| formula | space group | method | remark | result |
|---|---|---|---|---|
| SnMgS<sub>3</sub> | P1, #1 | PBEsol | doubtful: it relaxed to a cell whose proportions differ from the given one's by over 8% | unit cell volume 216.6 Å³; number of formula units Z 2 |
| AlAuNi<sub>2</sub> | P4/mmm, #123 | MACE-MPA-0 (machine-learned potential) | - | volume of the conventional unit cell (4 atoms) 52.54 Å³; volume per atom 13.13 Å³ |
| Hf<sub>3</sub>KO<sub>5</sub>N | Pmc2<sub>1</sub>, #26 | PBE | - | unit cell volume (Z = 2) 258.8 Å³ |
| B2 MgLa | Pm-3m | PET-OMAD-S (machine-learned potential) | - | cell volume V (2 atoms) 60.09 Å³ |
| TaV3Ge2C2 | P3m1 | r2SCAN | - | unit cell volume (8 atoms) 99.04 Å³ |
| AgCaTe<sub>2</sub> | P1, #1 | r2SCAN | - | unit-cell volume 2362 Å³; number of atoms in the cell 80 |
| Pb<sub>2</sub>Rh | Fm-3m, #225 | HSE06 | - | unit cell volume (Z = 4) 285.2 Å³ |
| Ca(BF<sub>4</sub>)<sub>2</sub> (calcium tetrafluoroborate) | C2/m, #12 | r2SCAN | - | unit-cell volume 282.7 Å³; number of atoms in the cell 22 |
| TaNbP2 | Imm2 | rVV10 | - | volume of the conventional unit cell 130.5 Å³; number of formula units Z 2 |
| SrBaAsBr | R3m, #160 | LDA | - | cell volume V (hexagonal axes, Z = 3) 400.5 Å³ |
| MgMnCoPt | F-43m | r2SCAN | - | volume of the conventional unit cell (16 atoms) 227.1 Å³ |
| PdVS<sub>2</sub> | P-6m2, #187 | LDA | - | unit-cell volume 59.25 Å³; number of atoms in the cell 4 |
| Hg3Sn2Se4Te | R3m | PET-OMAD-S (machine-learned potential) | - | unit cell volume (hexagonal axes, Z = 3) 747.7 Å³ |
| K<sub>2</sub>RbI<sub>3</sub> | P-3m1, #164 | mBEEF | - | cell volume V (6 atoms) 285.9 Å³ |
| Pt2Ni2Cu5Al | C2 | PBEsol | - | unit-cell volume 244.1 Å³; number of formula units Z 2; volume per atom 12.20 Å³ |
| Tm<sub>2</sub>SrO<sub>4</sub> | Pnma, #62 | r2SCAN+rVV10 | - | volume of the unit cell 387.0 Å³; number of formula units Z 4; volume per atom 13.82 Å³ |
| beta-tin silicon | - | MACE-MPA-0 (machine-learned potential) | - | unit cell volume 60.71 Å³; number of atoms in the cell 4 |
| BaY2BeO5 | I4/mcm | r2SCAN | - | unit-cell volume (Z = 4) 445.7 Å³ |
| Er2NiSb2 | P-4m2 | r2SCAN | - | conventional cell volume 119.9 Å³; number of atoms in the cell 5 |
| As<sub>2</sub>AlN<sub>3</sub> | R3, #146 | PBEsol | - | volume of the unit cell (hexagonal axes, 36 atoms) 471.4 Å³ |
| ordered Zr<sub>0.5</sub>Ti<sub>0.5</sub>O<sub>2</sub> | P2/c, #13 | rigid-ion Morse (force field) | - | volume of the conventional unit cell 154.1 Å³; number of atoms in the cell 12 |
| ScGaIn<sub>4</sub>As<sub>6</sub> | Pmm2, #25 | PET-OMAD-S (machine-learned potential) | - | unit cell volume (Z = 1) 326.5 Å³ |
| SrPd2Ga | P63/mmc | r2SCAN | - | unit cell volume (8 atoms) 174.6 Å³; volume per atom 21.83 Å³ |
| RuOsTiSi | F-43m, #216 | r2SCAN | - | unit-cell volume 214.8 Å³; number of atoms in the cell 16; volume per atom 13.43 Å³ |